Q: What does r2SCAN+U shifted to the HSE06 gap give for orthorhombic Fe2(HPO3)F2 (space group Pnma, #62)?
A: The direct-transition absorption onset at α = 1 × 10⁴ cm⁻¹ is 4.17 eV, the calculated absorption onset energy minus bandgap is 0.10 eV, the direct-transition absorption onset at α = 10 × 10⁴ cm⁻¹ is 6.77 eV, the coefficient of direct absorption for 589 nm light is 0.00 per μm and the ideal solar cell efficiency for a 0.5 μm thick absorber with direct absorption only is 0.0 %.

Q: What does r2SCAN meta-GGA give for monoclinic Cu3In2GaSe6 (space group C2, #5)?
A: The closest Cu–Se contact distance is 2.41 Å, the closest Ga–Se contact distance is 2.44 Å and the closest In–Se contact distance is 2.60 Å.

Task: estimate the r2SCAN+rVV10 result for amorphous Hf0.4La0.36Zr0.24O1.213N0.404 (remark: a learned potential made the glass).
Answer: harmonic phonon specific heat at 500 K 0.353 kJ/(kg K) and harmonic phonon specific heat at 600 K 0.363 kJ/(kg K)

Task: estimate the r2SCAN+rVV10 result for C14H18Cl2N6O6Pd (space group P-1).
Answer: elastic stiffness constant C44 4.6 GPa, elastic stiffness constant C55 4.6 GPa, elastic stiffness constant C66 5.7 GPa, elastic stiffness constant C14 -0.4 GPa, elastic stiffness constant C15 -1.0 GPa and elastic stiffness constant C16 0.2 GPa

Q: What does r2SCAN+rVV10 give for inverse Heusler Fe2CoGa?
A: The a is 5.707 Å.

Task: estimate the r2SCAN meta-GGA result for CaMn6Ge6 (space group P6/mmm).
Answer: ρ × λ (worst axis) 22.7 ×10⁻¹⁶ Ω m² and spin polarization P of the electric current 4 %

Task: estimate the r2SCAN+rVV10 result for orthorhombic ordered LiI0.25Br0.5Cl0.25 (space group Pmn21, #31).
Answer: E above hull 18 meV atom⁻¹, cohesion energy 3.25 eV/atom, mass per unit volume 2.90 g/cm3 and formation energy E_f calculated with spin–orbit coupling (SOC) -1.717 eV/atom

Task: estimate the HSE06 hybrid DFT result for triclinic Hg2RuBr8 (space group P-1, #2).
Answer: calculated bandgap 1.29 eV

Q: What does r2SCAN meta-GGA give for orthorhombic La3Rh4In4 (space group Immm, #71)?
A: The ΔHf is -0.73 eV/atom.

Task: estimate the r2SCAN meta-GGA result for tetragonal Sc2FePd (space group P4/mmm, #123).
Answer: net magnetic moment μ 0.29 μ_B/atom

Task: estimate the r2SCAN+rVV10 result for orthorhombic FeTa4Se4 (space group Pbam, #55).
Answer: shortest Fe–Fe bond length 2.33 Å, closest Fe–Ta contact distance 2.58 Å and closest Ta–Se contact distance 2.64 Å

Task: estimate the r2SCAN+U+rVV10 result for tetragonal SrCaCuO2Br2 (space group I4mm, #107).
Answer: ΔHf -2.23 eV/atom

Task: estimate the r2SCAN with HSE06 band edges result for aluminum incorporated on the hafnium sublattice (AlHf) in tetragonal Ba3Hf2O7 (space group I4/mmm, #139) (remark: further charges may be stable).
Answer: E_ZPL (electron capture, initial charge 0) 4.06 eV, reorganisation energy λ for electron capture by a centre of charge 0 0.99 eV, mean energy of the phonons coupled to electron capture by a center of charge 0 52 meV, Huang–Rhys factor S (lower bound, electron capture, q = 0) 19.2, classical barrier for electron capture by multiphonon emission at a center of charge 0 2.37 eV and emission peak energy for radiative electron capture in charge state 0 3.07 eV

Task: estimate the r2SCAN+rVV10 result for amorphous Al62Si38 oxide (remark: a learned potential made the glass).
Answer: 300 K min. thermal conductivity (Cahill-Pohl) 1.2 W/m-K, Cahill–Pohl κ_min(T → ∞) 1.5 W/m-K, longitudinal sound velocity 6.82 km/s and shear wave speed 3.96 km/s

Q: What does r2SCAN meta-GGA give for tetragonal TaFeNi2 (space group P4/mmm, #123)?
A: The number of electrons in occupied 5d states per Ta atom is 4.1, the band center ε_5d − EF of occupied Ta states is -3.63 eV, the number of electrons in occupied 3d states per Fe atom is 6.9, the band center ε_3d − EF of occupied Fe states is -2.64 eV, the number of electrons in occupied 3d states per Ni atom is 8.8 and the band center ε_3d − EF of occupied Ni states is -2.65 eV.

Q: What does r2SCAN meta-GGA give for tetragonal PrMnGe (space group P4/nmm, #129)?
A: The maximum atomic-sphere spin moment excluding 4f moments is 3.92 Bohr magnetons.

Task: estimate the r2SCAN meta-GGA result for the (100) surface of Rb8AuMo8Sb7O48 (space group C2).
Answer: surface ionization energy 6.40 eV

Task: estimate the r2SCAN meta-GGA result for the Si(001)/MgEr interface.
Answer: interfacial energy γ -0.72 J/m²

Q: What does HSE06 hybrid DFT give for tetragonal Sr2MnMoO6 (space group I4/m, #87)?
A: The calculated bandgap is 1.46 eV.

Task: estimate the HSE06 hybrid DFT result for tetragonal ordered Pd2AgZn0.5Cd0.5 (space group P4/mmm, #123).
Answer: D(E) averaged from about 0.2 eV below to about 0.2 eV above EF 0.218 states/eV per atom

Q: What does r2SCAN meta-GGA give for NaAuHfO3 (space group C2/m)?
A: The mass per unit volume is 8.94 g/cm3, the signed distance to the hull of all other phases (positive above) is 54 meV atom⁻¹ and the cohesion energy is 5.59 eV/atom.

Q: What does HSE06 + SOC give for GaAs0.3125P0.6875/Al0.3125Ga0.6875P on GaP(110)?
A: The conduction band offset ΔEc (positive if lower in GaAs0.3125P0.6875) is -0.133 eV, the valence band offset ΔEv (positive if lower in Al0.3125Ga0.6875P) is 0.466 eV, the calculated band gap of GaAs0.3125P0.6875 is 1.878 eV and the calculated band gap of Al0.3125Ga0.6875P is 2.211 eV.

Task: estimate the r2SCAN meta-GGA result for triclinic CeHf7O16 (space group P-1, #2).
Answer: shear modulus G 84.7 GPa, Young's modulus E 224 GPa, Poisson's ratio (μ) 0.32, mass per unit volume 9.55 g/cm3, bulk modulus 199 GPa and universal anisotropy factor AU 0.72

Q: What does r2SCAN+rVV10 give for monoclinic K3Pm2YSe6 (space group C2/m, #12) (remark: 4f levels left out)?
A: The E above hull is 2 meV atom⁻¹ and the mass per unit volume is 4.54 g/cm3.